Simulation summary

With DFT-PBE, we obtain for rhombohedral potassium hexafluoroosmate(V) (R-3) a density of 4.24 g cm⁻³, a ΔE vs. competing phases of -141 meV/atom and a cohesive energy of 4.21 eV per atom.
Calculations on LaRe2Ni9 (R-3m) (no spin) with DFT-r2SCAN yield a density of 11.37 g cm⁻³, a cohesive energy of 5.07 eV per atom and a density of states at the Fermi level of 0.995 per eV per atom.
With DFT-r2SCAN, we obtain for α-PbSnF4 (P4/nmm) a density of 6.84 g cm⁻³ and a cohesive energy of 4.09 eV per atom. In the lab, it shows a density of 6.57 g/cm³ (tetragonal, X-ray density).
Calculations on rhombohedral AuCrTeSe (R3m) with r2SCAN+rVV10 yield a density of 7.63 g cm⁻³, a ΔE vs. competing phases of 104 meV/atom and a cohesive energy of 3.55 eV per atom.
With DFT-r2SCAN, we obtain for tetragonal Ru₃Be (P4/mmm) a density of 10.76 g cm⁻³, a ΔE vs. competing phases of 109 meV/atom, a cohesive energy of 5.74 eV per atom and a density of states at the Fermi level of 0.78 per eV per atom.
With DFT-r2SCAN, we obtain for rhombohedral BiCd₂GaO₆ (R3) a density of 8.14 g cm⁻³, a ΔE vs. competing phases of 40 meV/atom and a cohesive energy of 3.74 eV per atom.
With DFT-PBE, we obtain for cubic Cr₂BS₄ (Fd-3m) a density of 3.94 g cm⁻³, a ΔE vs. competing phases of 142 meV/atom, a cohesive energy of 4.31 eV per atom and a density of states at the Fermi level of 0.30 per eV per atom.
With DFT-r2SCAN, we obtain for tetragonal Li₃Zn₂PN₄ (I-42m) a density of 4.19 g cm⁻³ and a cohesive energy of 3.50 eV per atom.
With r2SCAN+rVV10, we obtain for wurtzite-derived beta-copper(I) gallium oxide a density of 5.87 g cm⁻³, a ΔE vs. competing phases of 186 meV/atom and a cohesive energy of 4.58 eV per atom. Experimentally, CuGaO2 (R-3m) has a density of 6.034 g/cm³ (X-ray).
Calculations on rhombohedral KRhO₂ (R-3m) with DFT-r2SCAN yield a density of 5.75 g cm⁻³, a ΔE vs. competing phases of -53 meV/atom and a cohesive energy of 4.27 eV per atom.
Calculations on rhombohedral lithium hydrogen fluoride (R-3m) with DFT-PBEsol yield a density of 2.269 g cm⁻³, a mean distance to the closest neighbouring atom of 1.361 Å, a length of lattice vector a of 2.976 Å, a length of lattice vector c of 13.15 Å and an average distance from the Li site to its 6 nearest neighbors of 2.013 Å. As measured, it has a density of 2.22 g/cm³ and a = 3.003, c = 13.186 Å (CsCl2I type).
Calculations on RbLi2AcF6 (P4/mmm) with DFT-r2SCAN yield a density of 5.79 g cm⁻³, a ΔE vs. competing phases of 16 meV/atom and a cohesive energy of 4.94 eV per atom.